r2SCAN predicts that layered LiNbO2 has a density of 5.75 g/cm³, an energy above competing phases of -116 meV/atom and a cohesive energy of 6.03 eV/atom. PBEsol predicts that a H(O) center (site 2 of 6) in NbO5Ta [#10] (on 1 of 20 sublattice sites) has a lattice constant a of 5.968 Å, a lattice constant b of 3.625 Å, a lattice constant c of 11.83 Å, a mean distance from the doped site to its 2 nearest neighbours of 1.921 Å and a change in volume per atom of 5.040 %. PBEsol gives B2HfTi [#123] a density of 8.174 g/cm³, a mean distance to the nearest neighbour of 2.322 Å, a lattice constant a of 3.293 Å, a lattice constant c of 4.645 Å and a mean distance from the B site to its 6 nearest neighbours of 2.327 Å. r2SCAN+rVV10+SOC gives Ag2GaIn [#123] a volume of 18.4 Å³ per atom.